{"compound": "Hg3Tl2S4", "space_group": "C2/c, #15", "method": "HSE06+D3", "conventional cell volume (Z = 4) [Å³]": 887.0, "volume per atom [Å³]": 24.64}
{"compound": "Sr2SbNbO6", "space_group": "P4/mmm, #123", "method": "PBEsol", "conventional cell volume (10 atoms) [Å³]": 146.2}
{"compound": "YCa2Se3", "space_group": "P-3m1, #164", "method": "TM", "conventional cell volume [Å³]": 148.6, "number of atoms in the cell": 6, "volume per atom [Å³]": 24.77}
{"compound": "GaZr2Sb", "space_group": "Amm2, #38", "method": "PBEsol", "conventional cell volume (Z = 2) [Å³]": 163.1, "volume per atom [Å³]": 20.39}